Task: estimate the r2SCAN, intrinsic part, bands filled at 300 K result for monoclinic Ni1 Pd1 Sn2 (No. 11).
Answer: collinear spin Hall conductivity from r2SCAN with spins parallel to the spin current 82 ħ/e S/cm and spin Hall conductivity σ_SH from the r2SCAN meta-GGA 175 ħ/e S/cm

Task: estimate the r2SCAN, intrinsic part, bands filled at 300 K result for hexagonal Ca1 Ga1 Sn1 (No. 194).
Answer: collinear spin Hall conductivity from r2SCAN with spins parallel to the spin current 3 ħ/e S/cm and spin Hall conductivity σ_SH from the r2SCAN meta-GGA 22 ħ/e S/cm